Within r2SCAN with HSE06 band edges, an Au_i center in wurtzite aluminum nitride in P63mc (remark: further charges may be stable) is found to have a zero-phonon line for hole capture in charge state -1 of 3.89 eV, a relaxation energy for hole capture in charge state -1 of 0.86 eV, a mean phonon energy Eph for capture of a hole by the -1 charge state of 69 meV and a lower bound on the Huang–Rhys factor S for hole capture in charge state -1 of 12.6.
Within HSE06 hybrid DFT, a Zr_Sc center in Y3ScO6 in R-3 (Wyckoff 3b, (x, y, z) = (0, 0, 0.5)) is found to have a zero-phonon line for hole capture in charge state 0 of 5.33 eV, a relaxation energy for hole capture in charge state 0 of 1.39 eV, a mean phonon energy Eph for capture of a hole by the 0 charge state of 54 meV, a lower bound on the Huang–Rhys factor S for hole capture in charge state 0 of 25.8, a classical barrier for nonradiative hole capture in charge state 0 of 2.77 eV and a peak photon energy emitted if hole capture by the 0 charge state is radiative of 3.93 eV.
An In_Ta center in B-tantalum pentoxide in C2/c was studied in DD-RSH-CAM (remark: further charges may be stable), where its zero-phonon line for electron capture in charge state -1 equals 3.47 eV, its dFC (electron capture, initial charge state -1) equals 1.83 eV, its average phonon energy ⟨ħω⟩ for electron trapping at a defect of charge -1 equals 50 meV, its HR factor S, lower limit (e⁻ capture, charge state -1) equals 36.4, its classical energy barrier to non-radiative electron capture by the defect in charge state -1 equals 0.36 eV and its Eem (radiative e⁻ capture, initial charge -1) equals 1.63 eV.
Within r2SCAN+rVV10 with HSE06 band edges, a Li_i center in PdSe2O5 in C2/c (remark: further charges may be stable) is found to have a zero-phonon line for hole capture in charge state 0 of 1.94 eV, a relaxation energy for hole capture in charge state 0 of 0.62 eV, a mean phonon energy Eph for capture of a hole by the 0 charge state of 60 meV, a lower bound on the Huang–Rhys factor S for hole capture in charge state 0 of 10.4, a classical barrier for nonradiative hole capture in charge state 0 of 0.69 eV and a peak photon energy emitted if hole capture by the 0 charge state is radiative of 1.31 eV.
S on N's site in LiN3 in C2/m (site 4i at 0.38 0 0.26) was studied in r2SCAN with HSE06 band edges (remark: further charges may be stable), where its zero-phonon line for hole capture in charge state -1 equals 2.70 eV, its relaxation energy for hole capture in charge state -1 equals 1.17 eV, its mean phonon energy Eph for capture of a hole by the -1 charge state equals 69 meV, its lower bound on the Huang–Rhys factor S for hole capture in charge state -1 equals 16.8, its classical barrier for nonradiative hole capture in charge state -1 equals 0.50 eV and its peak photon energy emitted if hole capture by the -1 charge state is radiative equals 1.53 eV.
P on S's site in chalcopyrite AgAlS2 in I-42d was studied in r2SCAN with HSE06 band edges, where its zero-phonon line for electron capture in charge state 0 equals 1.60 eV, its dFC (electron capture, initial charge state 0) equals 0.23 eV, its average phonon energy ⟨ħω⟩ for electron trapping at a defect of charge 0 equals 44 meV, its HR factor S, lower limit (e⁻ capture, charge state 0) equals 5.3, its classical energy barrier to non-radiative electron capture by the defect in charge state 0 equals 2.05 eV and its Eem (radiative e⁻ capture, initial charge 0) equals 1.37 eV.
Within r2SCAN+rVV10 with HSE06 band edges, a v_Mg center in chalcopyrite MgGeSb2 (remark: further charges may be stable) is found to have a zero-phonon line for electron capture in charge state 0 of 0.75 eV and a dFC (electron capture, initial charge state 0) of 0.76 eV.
A F_i center in yttrium oxyfluoride (YOF) in Pnma was studied in r2SCAN with HSE06 band edges (remark: further charges may be stable), where its zero-phonon line for electron capture in charge state 0 equals 5.48 eV, its dFC (electron capture, initial charge state 0) equals 1.52 eV, its average phonon energy ⟨ħω⟩ for electron trapping at a defect of charge 0 equals 51 meV, its HR factor S, lower limit (e⁻ capture, charge state 0) equals 30.0, its classical energy barrier to non-radiative electron capture by the defect in charge state 0 equals 2.59 eV and its Eem (radiative e⁻ capture, initial charge 0) equals 3.96 eV.
Within r2SCAN with HSE06 band edges, a F_Se center in Sr2Bi2O2Se3 in C2/m (crystallographic site 4i, (x, y, z) = (0.37, 0, 0.29)) (remark: further charges may be stable) is found to have a zero-phonon line for hole capture in charge state -1 of 0.95 eV, a relaxation energy for hole capture in charge state -1 of 0.60 eV, a mean phonon energy Eph for capture of a hole by the -1 charge state of 19 meV, a lower bound on the Huang–Rhys factor S for hole capture in charge state -1 of 30.7 and a classical barrier for nonradiative hole capture in charge state -1 of 0.05 eV.
Within HSE06 hybrid DFT, a C_O center in ceria (CeO2) in Fm-3m (remark: further charges may be stable) is found to have a zero-phonon line for hole capture in charge state -1 of 2.56 eV, a relaxation energy for hole capture in charge state -1 of 0.70 eV, a mean phonon energy Eph for capture of a hole by the -1 charge state of 46 meV, a lower bound on the Huang–Rhys factor S for hole capture in charge state -1 of 15.1, a classical barrier for nonradiative hole capture in charge state -1 of 1.23 eV and a peak photon energy emitted if hole capture by the -1 charge state is radiative of 1.86 eV.
Within r2SCAN with HSE06 band edges, Zn vacancy in Mg2ZnO3 in Cmc21 is found to have a zero-phonon line for electron capture in charge state -1 of 1.50 eV, a dFC (electron capture, initial charge state -1) of 0.97 eV, an average phonon energy ⟨ħω⟩ for electron trapping at a defect of charge -1 of 61 meV, a HR factor S, lower limit (e⁻ capture, charge state -1) of 15.9 and a classical energy barrier to non-radiative electron capture by the defect in charge state -1 of 0.07 eV.
A v_Se center in Ta2Pd3Se8 in Pbam (Wyckoff position 4h (0.07, 0.38, 0.5)) was studied in r2SCAN with HSE06 band edges (remark: further charges may be stable), where its zero-phonon line for electron capture in charge state +1 equals 0.90 eV, its dFC (electron capture, initial charge state +1) equals 0.09 eV, its Eem (radiative e⁻ capture, initial charge +1) equals 0.81 eV and its photoluminescence linewidth at 300 K for recombination of a conduction-band electron with the defect in charge state +1 equals 0.16 eV.
A Cr_Y center in NaY(PO4)F in C2/m was studied in r2SCAN with HSE06 band edges (remark: further charges may be stable), where its zero-phonon line for hole capture in charge state -1 equals 3.97 eV, its relaxation energy for hole capture in charge state -1 equals 1.48 eV, its mean phonon energy Eph for capture of a hole by the -1 charge state equals 67 meV, its lower bound on the Huang–Rhys factor S for hole capture in charge state -1 equals 22.2, its classical barrier for nonradiative hole capture in charge state -1 equals 1.05 eV and its peak photon energy emitted if hole capture by the -1 charge state is radiative equals 2.49 eV.
A v_As center in CuAu-I-type Ga2SbAs was studied in r2SCAN+rVV10 with HSE06 band edges, where its zero-phonon line for hole capture in charge state 0 equals 0.38 eV, its relaxation energy for hole capture in charge state 0 equals 0.38 eV, its mean phonon energy Eph for capture of a hole by the 0 charge state equals 9 meV, its lower bound on the Huang–Rhys factor S for hole capture in charge state 0 equals 42.3 and its classical barrier for nonradiative hole capture in charge state 0 equals 0.00 eV.
A v_F center in MgAu2F8 in P21/c (on the 4e position, fractional coordinates 0.43, 0.7, 0.28) was studied in r2SCAN with HSE06 band edges, where its zero-phonon line for electron capture in charge state +1 equals 2.78 eV, its dFC (electron capture, initial charge state +1) equals 1.21 eV, its average phonon energy ⟨ħω⟩ for electron trapping at a defect of charge +1 equals 41 meV, its classical energy barrier to non-radiative electron capture by the defect in charge state +1 equals 0.51 eV, its Eem (radiative e⁻ capture, initial charge +1) equals 1.57 eV and its photoluminescence linewidth at 300 K for recombination of a conduction-band electron with the defect in charge state +1 equals 0.64 eV.
A N_i center in GaAl3N4 in Pmn21 was studied in r2SCAN with HSE06 band edges (remark: further charges may be stable), where its zero-phonon line for hole capture in charge state -1 equals 2.58 eV, its relaxation energy for hole capture in charge state -1 equals 1.06 eV, its peak photon energy emitted if hole capture by the -1 charge state is radiative equals 1.52 eV and its PL band width W(300 K) for hole capture by the -1 state equals 0.70 eV.
F on O's site in Sr(NO3)2 in Pa-3 was studied in r2SCAN with HSE06 band edges, where its zero-phonon line for electron capture in charge state 0 equals 2.27 eV, its dFC (electron capture, initial charge state 0) equals 1.23 eV, its average phonon energy ⟨ħω⟩ for electron trapping at a defect of charge 0 equals 101 meV, its classical energy barrier to non-radiative electron capture by the defect in charge state 0 equals 0.22 eV, its Eem (radiative e⁻ capture, initial charge 0) equals 1.04 eV and its photoluminescence linewidth at 300 K for recombination of a conduction-band electron with the defect in charge state 0 equals 0.85 eV.
Within HSE06 hybrid DFT, Cr on Sn's site in rutile SnO2 in P42/mnm (remark: further charges may be stable) is found to have a zero-phonon line for hole capture in charge state -1 of 1.66 eV, a relaxation energy for hole capture in charge state -1 of 0.81 eV, a mean phonon energy Eph for capture of a hole by the -1 charge state of 78 meV, a lower bound on the Huang–Rhys factor S for hole capture in charge state -1 of 10.4, a classical barrier for nonradiative hole capture in charge state -1 of 0.22 eV and a peak photon energy emitted if hole capture by the -1 charge state is radiative of 0.85 eV.
Within r2SCAN with HSE06 band edges, a Li_Sr center in Sr6Y2Ga4O15 in C2 (on the 2a site, fractional coordinates 0, 0, 0) (remark: further charges may be stable) is found to have a zero-phonon line for electron capture in charge state 0 of 3.90 eV, a dFC (electron capture, initial charge state 0) of 1.37 eV, an average phonon energy ⟨ħω⟩ for electron trapping at a defect of charge 0 of 45 meV, a classical energy barrier to non-radiative electron capture by the defect in charge state 0 of 1.16 eV, an Eem (radiative e⁻ capture, initial charge 0) of 2.53 eV and a photoluminescence linewidth at 300 K for recombination of a conduction-band electron with the defect in charge state 0 of 0.70 eV.